Computed values

BeCdGe₂As₄ (I4̄) was studied in r2SCAN, where its cell volume (16 atoms) equals 358.9 Å³. LuAg₂ (I4/mmm) was studied in PBEsol, where its cell volume equals 117.2 Å³ and its number of atoms in the cell equals 6. Within r2SCAN+rVV10, Ba2SrAl2Sb4 (C2/m) is found to have a cell volume of 601.2 Å³ and a number of atoms in the cell of 18. Within PBEsol, beta-PdCu is found to have a cell volume (Z = 1) of 26.01 Å³. SrTl₂O₂ (R3̄m) was studied in LDA, where its cell volume (hexagonal axes, Z = 3) equals 288.1 Å³. phenanthrene (C₁₄H₁₀) was studied in r2SCAN+D3(BJ), where its cell volume equals 451.9 Å³ and its number of formula units Z equals 2. TiNb₂Ga (P4₂/mmc) was studied in r2SCAN+D3(BJ)-ATM+SOC, where its cell volume (8 atoms) equals 133.7 Å³ and its volume per atom equals 16.71 Å³. Within PET-MAD-S 1.6 (machine-learned potential), MgPb₂SnSe₄ (C2/m) is found to have a cell volume of 429.0 Å³ and a number of atoms in the cell of 16. Within HSE06, Mg6FeCoC8 (P-1) (remark: doubtful) is found to have a cell volume (16 atoms) of 187.7 Å³. Within r2SCAN+D4, LiBaOH (P4/nmm) is found to have a cell volume of 115.7 Å³ and a number of formula units Z of 2. cubic GaV₄S₈ was studied in r2SCAN, where its cell volume (52 atoms) equals 913.6 Å³. cubic antiperovskite Ca3GeO (Pm-3m) was studied in r2SCAN+rVV10, where its cell volume (5 atoms) equals 104.0 Å³. VCrPt₄ (Pmmm) was studied in r2SCAN (remark: doubtful), where its cell volume equals 87.64 Å³, its number of atoms in the cell equals 6 and its volume per atom equals 14.61 Å³. Within PBEsol, oP10-iron tetraboride is found to have a cell volume (Z = 2) of 70.38 Å³ and a volume per atom of 7.038 Å³. Within r2SCAN+U, FeSbO₄ (iron(III) antimonate) (P4̄2₁m) is found to have a cell volume (12 atoms) of 133.1 Å³ and a volume per atom of 11.09 Å³. Si3H (R-3m) was studied in r2SCAN+rVV10, where its cell volume (hexagonal axes) equals 429.4 Å³ and its number of formula units Z equals 6. NaLiAl₂Se₄ (Pm) was studied in HSEsol, where its cell volume equals 197.4 Å³, its number of atoms in the cell equals 8 and its volume per atom equals 24.67 Å³. Within MACE-MPA-0 (machine-learned potential), Pd3CuSn2 (P4/mmm) is found to have a cell volume (Z = 1) of 101.8 Å³. Within PBE, LiGaSe2 (I-42d) is found to have a cell volume of 384.5 Å³ and a number of formula units Z of 4. Within MS-B86bl, TiPd₃Si₈ (Pm3̄m) is found to have a cell volume (Z = 1) of 198.1 Å³. ZrRuN2 (P-6m2) was studied in PBE, where its cell volume (Z = 1) equals 44.63 Å³. Within r2SCAN, CaAg3Ga2 (P6/mmm) is found to have a cell volume (Z = 1) of 119.0 Å³. LaFe₂P₂ (I4/mmm) was studied in r2SCAN, where its cell volume (10 atoms) equals 169.0 Å³ and its volume per atom equals 16.90 Å³. Within PBE, YScAlN₃ (P3m1) is found to have a cell volume of 69.34 Å³, a number of atoms in the cell of 6 and a volume per atom of 11.56 Å³. Fe2CoPt2Cu3 (Pmm2) was studied in PET-OMat-S (machine-learned potential), where its cell volume (8 atoms) equals 102.9 Å³. TiSi₃O₈ (Fmm2) was studied in MACE-MPA-0 (machine-learned potential), where its cell volume (48 atoms) equals 941.3 Å³. Within r2SCAN, Hf2Pd2Ag2InAl (P-4m2) is found to have a cell volume of 140.3 Å³ and a number of formula units Z of 1. Within LDA, Ca2SiO4 (Fddd) is found to have a cell volume (56 atoms) of 702.2 Å³. Within r2SCAN, HfZr₂InN (P4/mmm) is found to have a cell volume of 90.85 Å³ and a number of formula units Z of 1. Sc₂V₃Sb₄ (P2₁/m) was studied in r2SCAN+rVV10, where its cell volume equals 1550 Å³ and its number of atoms in the cell equals 72. Within r2SCAN, HfNbAlC (P3̄m1) is found to have a cell volume of 124.2 Å³, a number of formula units Z of 2 and a volume per atom of 15.52 Å³. NbW₆Al (R3̄m) was studied in LDA, where its cell volume (hexagonal axes, 24 atoms) equals 371.7 Å³.